According to MACE-MPA-0 (machine-learned potential), InGa$_2$AlO$_6$ in R3 has a unit-cell volume (hexagonal axes) of 310.4 Å³ and a number of formula units Z of 3.
At the r²SCAN level, CaB2O4 in P21/c shows a unit-cell volume of 502.3 Å³, a number of atoms in the cell of 56 and a volume per atom of 8.970 Å³.
According to SevenNet-0 (machine-learned potential), RbCaCO$_3$F in P-6m2 has a unit-cell volume of 109.6 Å³ and a number of atoms in the cell of 7.
According to r2SCAN+rVV10, Ca$_2$ZnAuN in P4/mmm has a unit-cell volume (Z = 1) of 93.06 Å³ and a volume per atom of 18.61 Å³.
At the PET-OMAD-S (machine-learned potential) level, In$_4$P$_3$As in I-42m shows a unit-cell volume of 417.3 Å³ and a number of atoms in the cell of 16.
According to r2SCAN+D4, GaAlS$_3$ in Pnma has a unit-cell volume (20 atoms) of 400.0 Å³ and a volume per atom of 20.00 Å³.
At the r2SCAN+rVV10 level, K$_2$BaBr$_6$ in P-1 shows a unit-cell volume (9 atoms) of 304.0 Å³.
According to HSE, CuCdAlS$_3$ in C222$_1$ has a unit-cell volume (24 atoms) of 499.0 Å³ and a volume per atom of 20.79 Å³.
At the AM05 level, argyrodite-type Ag$_8$SiS$_6$ in Pna2$_1$ (remark: it relaxed far from the starting structure) shows a unit-cell volume of 1151 Å³ and a number of atoms in the cell of 60.
According to PET-MAD-S 1.6 (machine-learned potential), Cd$_5$Se$_2$Te$_3$ in R3m has a unit-cell volume (hexagonal axes) of 977.9 Å³ and a number of formula units Z of 3.
At the r²SCAN level, Zr3Pd2Al in P4/mmm shows a unit-cell volume of 110.9 Å³ and a number of formula units Z of 1.
At the PET-OMat (a learned potential that was trained on PBE), at its own relaxed structure and not DFT's level, Ru$_2$TiGe in Fm-3m shows a unit-cell volume of 224.6 Å³, a number of atoms in the cell of 16 and a volume per atom of 14.04 Å³.